Calculated properties

At the r2SCAN+rVV10 level, tetragonal NiFeSe2 in P-4m2, No. 115 shows a volume per atom of 19 A^3/atom.